{"formula": "Hf2Mn3Fe", "sg": "#166", "case": "[0001] axis strained uniaxially by +2%", "xc": "PBEsol+DMFT", "Sommerfeld coefficient γ [mJ/(mol K²)]": 47.538}
{"formula": "Pt2NiAg", "sg": "#123", "xc": "PBEsol+DMFT", "Sommerfeld coefficient γ [mJ/(mol K²)]": 27.544}
{"formula": "Y8PdGa2", "sg": "#12", "xc": "r2SCAN", "energy above the convex hull [meV atom⁻¹]": 82, "cohesive energy [eV atom⁻¹]": 4.28, "density of states at the Fermi level [per eV per atom]": 0.75, "γ_bare [mJ/(mol K²)]": 19.4, "crystallographic density D_x [g/cc]": 5.31}
{"formula": "amorphous Si3N4", "xc": "r²SCAN+rVV10", "remark": "a learned potential made the glass", "vibrational entropy S_vib at room temperature [k_B per atom]": 1.158, "zero-point energy (ZPE) [meV atom⁻¹]": 112}
{"formula": "TiGa7", "sg": "#225", "xc": "PBEsol+DMFT", "Sommerfeld coefficient γ [mJ/(mol K²)]": 10.352}
{"formula": "Sc4SiSe3", "sg": "#139", "xc": "r2SCAN", "isochoric heat capacity C_V at T = 50 K [J/(mol K)]": 43.2, "isochoric heat capacity C_V at T = 100 K [J/(mol K)]": 114.4, "isochoric heat capacity C_V at T = 200 K [J/(mol K)]": 169.6, "isochoric heat capacity C_V at T = 298 K [J/(mol K)]": 184.8, "isochoric heat capacity C_V at T = 600 K [J/(mol K)]": 196.0, "isochoric heat capacity C_V at T = 1000 K [J/(mol K)]": 198.4}
{"formula": "LiMgCr6GaC3", "sg": "#10", "xc": "PBEsol+DMFT at 600 K with a fixed double counting", "magnetic-ion contribution to the states at the poorer edge of the DMFT gap (0 if there is no gap or a wide band sets it) [%]": 0.00, "electronic heat capacity coefficient by DMFT [mJ/(mol K²)]": 28}
{"formula": "Hf2BeGeTe", "sg": "#187", "case": "element: Ge", "xc": "r²SCAN+rVV10, harmonic, at constant volume", "C_v (r2SCAN, harmonic, T = 298 K) [J/(mol K)]": 110.0}
{"formula": "Nb7Ni6 mu phase", "xc": "r2SCAN", "S_vib(50 K) [J/(mol K)]": 23, "S_vib(100 K) [J/(mol K)]": 112, "S_vib(200 K) [J/(mol K)]": 280, "S_vib(298 K) [J/(mol K)]": 396, "S_vib(600 K) [J/(mol K)]": 615, "S_vib(1000 K) [J/(mol K)]": 779}
{"formula": "Sc6Co3In2Ga", "sg": "#65", "xc": "PBEsol+DMFT", "Sommerfeld coefficient γ [mJ/(mol K²)]": 28.60}
{"formula": "GaFeN8", "sg": "#2", "xc": "PBEsol+DMFT", "Sommerfeld coefficient γ [mJ/(mol K²)]": 7.50}
{"formula": "EuCd2As2", "sg": "#164", "xc": "r²SCAN+rVV10", "energy above the convex hull [meV atom⁻¹]": 0.0, "cohesive energy [eV atom⁻¹]": 3.02, "density of states at the Fermi level [per eV per atom]": 0.04, "γ_bare [mJ/(mol K²)]": 0.50, "crystallographic density D_x [g/cc]": 7.10}